First-principles data

compound & symmetry & functional & remark & result \\
\hline
Ru$_3$RhCo$_5$ & Fmm2, no. 42 & PBEsol & - & unit cell volume (36 atoms) 415.3 Å³ \\
Rh$_3$Zn$_2$Al$_2$ & I4/mmm, no. 139 & r2SCAN & - & unit cell volume 185.9 Å³; number of formula units Z 2 \\
Ca$_3$PbTi$_4$O$_{12}$ & Pm, no. 6 & r2SCAN+rVV10 & - & unit cell volume (20 atoms) 227.8 Å³ \\
TiMo$_2$Si$_6$ & C222, no. 21 & PET-OMat-S (machine-learned potential) & - & unit cell volume (Z = 2) 246.2 Å³ \\
wurtzite manganese(II) oxide & - & SevenNet-0 (machine-learned potential) & not the ground state & unit cell volume 56.29 Å³; number of formula units Z 2; volume per atom 14.07 Å³ \\
CaCrO(PO$_4$) & C2/c, no. 15 & r2SCAN+U & - & unit cell volume (Z = 4) 359.0 Å³ \\
hexagonal Li2O2 & P63/mmc & r2SCAN & - & unit cell volume (Z = 2) 64.08 Å³ \\
Ca2MgAg4Cd3 & P-4m2 & HSE06 & - & unit cell volume 240.1 Å³; number of atoms in the cell 10; volume per atom 24.01 Å³ \\